Compound & Space group & Method & Remark & Result \\
\hline
Cd$_4$SnSe$_2$Te$_3$ & R3m & PET-OMAD-S (machine-learned potential) & - & cell volume (hexagonal axes) 771.2 Å³; number of atoms in the cell 30 \\
Na$_2$Ba$_3$Pd$_4$O$_8$ & Pm & r2SCAN meta-GGA & - & unit cell volume (Z = 1) 292.7 Å³; volume per atom 17.22 Å³ \\
GeSc4STe6 & P-3m1 & r2SCAN+rVV10+SOC & - & unit cell volume 333.8 Å³; number of formula units Z 1 \\
AgCuAl$_3$ & P3m1 & PET-OMat-S (machine-learned potential) & - & cell volume V 248.1 Å³; number of atoms in the cell 15 \\
In$_3$Te & Pnma & r2SCAN meta-GGA & doubtful & unit cell volume 467.5 Å³; number of formula units Z 4 \\
layered Li2MnO3 & C2/m & GGA-PBE & - & volume of the conventional unit cell 202.6 Å³; number of atoms in the cell 24 \\
YZr2N3 & P-3m1 & r2SCAN meta-GGA & - & volume of the conventional unit cell 307.7 Å³; number of atoms in the cell 24; volume per atom 12.82 Å³ \\
stannite Cu$_2$MnSnS$_4$ & I-42m & BEEF-vdW & - & unit cell volume 339.1 Å³; number of formula units Z 2 \\
calcite-type VBO$_3$ & - & SCAN & - & volume of the unit cell (hexagonal axes) 267.6 Å³; number of formula units Z 6; volume per atom 8.920 Å³ \\
Ga$_3$In$_2$PAs$_4$ & R3m & PBE+D3(BJ) & doubtful: the cell isn't fully relaxed & volume of the conventional unit cell (hexagonal axes) 743.6 Å³; number of formula units Z 3 \\
NaInSe$_2$ & R-3m & r2SCAN meta-GGA & - & volume of the conventional unit cell (hexagonal axes, 12 atoms) 288.3 Å³ \\
AlSb & Cm & r2SCAN+rVV10 & - & unit cell volume (24 atoms) 720.2 Å³ \\